{"formula": "RbLiMoO4", "sg": "Cc", "case": "(31-1) surface, ending in O over O, from the bulk band edges", "xc": "HSE06", "E_vac − E_CBM [eV]": 2.1}
{"formula": "Yb5Pt3", "sg": "P6_3/mcm", "xc": "r2SCAN", "ħω_p [eV]": 1.68, "r.m.s. Fermi speed [×10⁵ m/s]": 1.83, "ρ_0 × λ [×10⁻¹⁶ Ω m²]": 36.6, "lowest plasma frequency ω_p [eV]": 1.42, "maximum plasma energy ħω_p [eV]": 2.10, "resistivity–mean free path product along the best axis [×10⁻¹⁶ Ω m²]": 23.7}
{"formula": "GeV2I6", "sg": "C2/m", "xc": "HSE06", "calculated direct band gap [eV]": 2.74, "calculated energy gap including spin-orbit interaction [eV]": 2.63}
{"formula": "Ni3Si on Si(001), with segregated Ga", "xc": "r2SCAN", "specific interfacial energy [J/m2]": 0.76}
{"formula": "HgP2", "sg": "Pna21", "xc": "PBEsol", "ΔE_f [eV per atom]": 0.0}
{"formula": "SrTe3O8", "sg": "P42/m", "xc": "r²SCAN+rVV10", "density [g cm⁻³]": 6.31, "energy above the convex hull of competing phases [meV/atom]": -45, "cohesive energy of the solid [eV per atom]": 4.30}
{"formula": "MgY4Se7", "sg": "Cm", "xc": "AM05", "remark": "doubtful: it includes the strain energy of another functional's geometry", "ΔE_f [eV per atom]": -1.8}
{"formula": "Ba2NiCuAs2", "sg": "P-6m2", "xc": "r2SCAN", "ΔE_f [eV per atom]": -0.9}
{"formula": "HfTiNbAu", "sg": "P4mm", "xc": "WC", "calculated band gap [eV]": 0.0}
{"formula": "P4mm BaTiO3(100) deposited on P-6m2 InSe(0001)", "xc": "r²SCAN+rVV10", "work per unit area to separate the interface into two free surfaces [J/m2]": 0.34, "closest atomic contact across the interface [Å]": 3.07, "interface dipole potential [eV]": 0.15}
{"formula": "Lu2RuP", "sg": "Amm2", "xc": "r2SCAN", "average DOS within approximately ±0.2 eV of the Fermi level [states/eV per atom]": 0.480, "⟨v_F⟩ [10⁵ m/s]": 3.668, "direction-averaged Drude plasma frequency [eV]": 3.105, "ρ × λ (directional average) [10⁻¹⁶ Ω m²]": 22.12}
{"formula": "Rb2TaCl6", "sg": "Fm-3m", "xc": "MACE-MPA-0 (machine-learned potential)", "minimum optical phonon frequency ω_min at the Γ point (imaginary modes negative) [1/cm]": 38.66}
{"formula": "Y5IrAg4", "sg": "P4/mmm", "xc": "r2SCAN", "ħω_p [eV]": 4.60, "r.m.s. Fermi speed [×10⁵ m/s]": 5.25, "ρ_0 × λ [×10⁻¹⁶ Ω m²]": 13.0, "lowest plasma frequency ω_p [eV]": 4.27, "maximum plasma energy ħω_p [eV]": 4.75, "resistivity–mean free path product along the best axis [×10⁻¹⁶ Ω m²]": 11.8}
{"formula": "AgReCl4", "sg": "P-1", "xc": "r²SCAN+rVV10", "volume per atom [A^3/atom]": 24}
{"formula": "AgCdScSe3", "sg": "Cm", "xc": "LDA", "electron effective mass [m₀]": 0.24}
{"formula": "Li6VCl8 Suzuki phase", "xc": "r²SCAN+U", "one-dimensional rms displacement of Li atoms at 0 K [Å]": 0.107, "one-dimensional rms displacement of V atoms at 0 K [Å]": 0.047, "one-dimensional rms displacement of Cl atoms at 0 K [Å]": 0.059}
{"formula": "KFe2Se3", "sg": "Cmcm", "xc": "r2SCAN", "E above hull [meV/atom]": 0.0, "cohesive energy of the solid [eV per atom]": 3.74, "density [g cm⁻³]": 4.12}
{"formula": "Li2CdSiTe4", "sg": "I-42m", "xc": "HSE06", "volume per atom [A^3/atom]": 30}
{"formula": "ordered Hg0.25Cd0.75Te", "sg": "P-4m2", "xc": "r²SCAN+rVV10", "bulk modulus B [GPa]": 43}
{"formula": "a-Nb–Si–Ti–O (13.4 at.% Nb, 10.9 at.% Si, 6.8 at.% Ti and 68.9 at.% O)", "xc": "r²SCAN+rVV10", "remark": "a learned potential made the glass", "density [g cm⁻³]": 3.474, "modulus of elasticity in tension [GPa]": 69.987, "average cation CN": 4.889, "average distance between bonded atoms [Å]": 1.838, "energy of formation ΔE_f [eV per atom]": -2.951}
{"formula": "ordered Ga0.25Al0.75Sb0.75As0.25", "sg": "Pmm2", "case": "biaxial ε_∥ = -1.5%, (100) plane", "xc": "revTPSS", "volume per atom [A^3/atom]": 27}
{"formula": "Y3Ag4AsS8", "sg": "R-3m", "xc": "r2SCAN", "shortest As–S bond length [Å]": 2.64, "shortest Y–S bond length [Å]": 2.72, "shortest Ag–S bond length [Å]": 2.77}
{"formula": "PbBi2Nb2O9", "sg": "I4/mmm", "xc": "r2SCAN", "mean Bader basin volume V_Bader of Pb [Å³]": 18.5, "mean Bader basin volume V_Bader of Bi [Å³]": 18.9, "mean Bader basin volume V_Bader of Nb [Å³]": 8.8, "mean Bader basin volume V_Bader of O [Å³]": 12.8}
{"formula": "SrFeCoSi2", "sg": "I-4m2", "xc": "r2SCAN", "shear modulus [GPa]": 61.5, "modulus of elasticity in tension [GPa]": 141, "Poisson's ratio σ": 0.14, "density [g cm⁻³]": 5.05, "incompressibility K [GPa]": 60.9, "A^U": 0.94}
{"formula": "F-43m CdSe(110) deposited on I-42d AgAlTe2(110)", "xc": "r²SCAN+rVV10", "reversible work per unit area to separate the interface into two free surfaces [J/m2]": 0.89, "minimum atom–atom separation across the interface [Å]": 2.43, "interface dipole energy [eV]": -0.04}
{"formula": "C12H11NO7", "sg": "P-1", "xc": "r²SCAN+rVV10", "main component V_zz of the EFG tensor at N [×10²¹ V/m²]": -2.58, "asymmetry parameter η of the N EFG tensor": 0.03, "N quadrupolar coupling magnitude [MHz]": 1.27, "highest N NQR frequency [MHz]": 0.964}
{"formula": "CsNb4Br11", "sg": "Pmma", "case": "self-localized hole", "xc": "r²SCAN+rVV10", "trapping energy [eV]": 0.10, "height of the level above the top of the valence band [eV]": 0.32, "lattice distortion energy [eV]": 0.22}
{"formula": "ZnGaAlAs2S", "sg": "P3m1", "case": "(01-13) face", "xc": "r2SCAN", "surface energy per unit area [J/m2]": 0.8}
{"formula": "Nb4MoC2N3", "sg": "P-6m2", "xc": "PBEsol", "average DOS within approximately ±0.2 eV of the Fermi level [states/eV per atom]": 0.344, "polycrystalline shear modulus in the Voigt-Reuss-Hill approximation [GPa]": 203.1, "aggregate Young's modulus Y (VRH) [GPa]": 506.4, "elastic constant C11 [GPa]": 561.8, "elastic constant C12 [GPa]": 243.3, "elastic constant C13 [GPa]": 145.3}
{"formula": "ordered Rb0.5K0.5NaS", "sg": "P4mm", "xc": "r²SCAN+rVV10", "ω_max [1/cm]": 285, "highest zone-centre LO frequency [1/cm]": 285, "average phonon frequency [1/cm]": 147, "equivalent Debye temperature for the first phonon frequency moment [K]": 283, "largest phonon DOS gap [1/cm]": 0, "ZPE [meV/atom]": 27.4}
{"formula": "Y5Cu2Sb", "sg": "I4/mcm", "xc": "r2SCAN", "yttrium 4d density of states at the Fermi energy per eV per yttrium atom": 1.04, "copper 3d density of states at the Fermi energy per eV per copper atom": 0.098, "antimony 5s density of states at the Fermi energy per eV per antimony atom": 0.016, "antimony 5p density of states at the Fermi energy per eV per antimony atom": 0.14}
{"formula": "La2SnSi2", "sg": "P4/mbm", "xc": "r2SCAN", "volume per atom [A^3/atom]": 26}